PET-MAD, on structures that it relaxed and DFT didn't gives the (101) ordered RuAs₀.₅P₀.₅ surface in P2₁/m (remark: on (101), next to Ru) a barrier to splitting gaseous CH4 by a learned potential, which relaxed the structures of 1.18 eV, a barrier to splitting adsorbed CH4 by a learned potential, which relaxed the structures of 1.38 eV, a transition-state energy for splitting CH4 by a learned potential, which relaxed the structures of 1.18 eV and an energy of CH4's fragments side by side by a learned potential, which relaxed the structures of 0.83 eV.